First-principles data

Compound, Symmetry, Method, Result
ZnPtO3, R-3, DFT (r2SCAN), "unit cell volume (hexagonal axes, Z = 6) 325.5 Å³; volume per atom 10.85 Å³"
Ir1 Ru3, P63/mmc, DFT-PBEsol, unit cell volume (8 atoms) 107.9 Å³